Simulation summary

crystal & space group & functional & result \\
\hline
In8SeS5 & P2/m & r²SCAN+D4 & volume of the unit cell 729.3 Å³; number of atoms in the cell 28; volume per atom 26.05 Å³ \\
Al$_2$B$_4$N$_5$Sb & #8 & rVV10 & volume of the unit cell (24 atoms) 347.8 Å³; volume per atom 14.49 Å³ \\
NpPuBr6 & C2/m & r²SCAN+rVV10 & volume of the unit cell 572.0 Å³; number of formula units Z 2 \\
W3Ge4 & I4/mmm & SevenNet-0 (machine-learned potential) & volume of the unit cell 220.4 Å³; number of atoms in the cell 14 \\